Q: What does DFT (r2SCAN) give for tetragonal intermetallic MgRuBi [I4/mmm]?
A: The E_hull is 41 meV atom⁻¹, the E_coh is 3.57 eV atom⁻¹, the total DOS at the Fermi energy is 0.45 per eV per atom, the unrenormalized Sommerfeld coefficient γ0 is 3.21 mJ/(mol K²), the mass per unit volume is 8.95 g/cc and the spin-orbit-corrected formation energy per atom is -0.098 eV atom⁻¹.

Q: What does DFT (r2SCAN) give for tetragonal intermetallic CoPt2 [I41/amd]?
A: The E_hull is 24 meV atom⁻¹, the E_coh is 5.49 eV atom⁻¹, the total DOS at the Fermi energy is 0.80 per eV per atom, the unrenormalized Sommerfeld coefficient γ0 is 5.70 mJ/(mol K²), the mass per unit volume is 17.53 g/cc and the spin-orbit-corrected formation energy per atom is -0.108 eV atom⁻¹.

Task: estimate the DFT (r2SCAN) result for monoclinic intermetallic Pd8InAl2 [C2/m].
Answer: E_hull 29 meV atom⁻¹, E_coh 4.47 eV atom⁻¹, total DOS at the Fermi energy 0.35 per eV per atom, unrenormalized Sommerfeld coefficient γ0 9.1 mJ/(mol K²) and mass per unit volume 10.21 g/cc

Q: What does PBEsol+DMFT give for orthorhombic niobium tungsten carbide (NbWC2) [Imm2]?
A: The Sommerfeld constant is 6.192 mJ/(mol K²).

Task: estimate the DFT (r2SCAN) result for monoclinic intermetallic Ba8RhAu2In [P2/m].
Answer: E_hull 59 meV atom⁻¹, E_coh 2.99 eV atom⁻¹, total DOS at the Fermi energy 0.84 per eV per atom, unrenormalized Sommerfeld coefficient γ0 23.8 mJ/(mol K²), mass per unit volume 4.78 g/cc and spin-orbit-corrected formation energy per atom -0.402 eV atom⁻¹

Q: What does PBEsol+DMFT give for monoclinic intermetallic TiCuGa2 [C2/m]?
A: The Sommerfeld constant is 4.432 mJ/(mol K²).

Q: What does PET-OMAD-S (machine-learned potential) give for cubic sodium aluminum germanide (NaAlGe) [F-43m]?
A: The lowest optical phonon frequency at Γ (imaginary shown as negative) is 236.2 cm^-1, the coefficient of linear expansion at 300 K averaged over the three principal axes is 20.58 ppm/K, the Grüneisen γ(300 K) is 1.733, the Cp at 300 K is 71.61 J/(mol K) and the S_298.15 is 91.80 J/(mol K).

Q: What does DFT (r2SCAN) give for Ag4AuZn4 [I4/mmm]?
A: The E_hull is 49 meV atom⁻¹, the E_coh is 2.36 eV atom⁻¹, the total DOS at the Fermi energy is 0.26 per eV per atom, the unrenormalized Sommerfeld coefficient γ0 is 5.40 mJ/(mol K²), the mass per unit volume is 10.33 g/cc and the spin-orbit-corrected formation energy per atom is -0.047 eV atom⁻¹.

Q: What does PBEsol+DMFT give for cubic intermetallic TiCoCuIr [F-43m]?
A: The Sommerfeld constant is 39.648 mJ/(mol K²).

Task: estimate the DFT (r2SCAN) result for hexagonal intermetallic Ti6GaSn2 [P-62m].
Answer: E_hull 52 meV atom⁻¹, E_coh 4.54 eV atom⁻¹, total DOS at the Fermi energy 0.70 per eV per atom, unrenormalized Sommerfeld coefficient γ0 14.85 mJ/(mol K²), mass per unit volume 6.02 g/cc and spin-orbit-corrected formation energy per atom -0.375 eV atom⁻¹

Q: What does PBEsol+DMFT give for hexagonal cobalt nitride (Co3N) [P6322] (-0.75% uniaxial strain along [0001])?
A: The Sommerfeld constant is 44.36 mJ/(mol K²).

Q: What does DFT (r2SCAN) give for C15 Al2Lu?
A: The λep is 0.35, the partial λ of the lowest three phonon branches relative to λ_tot is 22 %, the superconducting critical temperature Tc is 0.00 K, the Tc (anisotropic) is 0.11 K, the Sommerfeld constant γ including the electron-phonon factor (1 + λ) is 5.3 mJ/(K² mol of formula units) and the sum of the spin-up and spin-down DOS at the Fermi energy is 0.55 per eV per atom.
Measurements on Al2Lu (Fd-3m) find a superconducting temperature of 1.02 K (C15 (Cu2Mg type)) and a Sommerfeld coefficient of 5.61 mJ/(mol K²).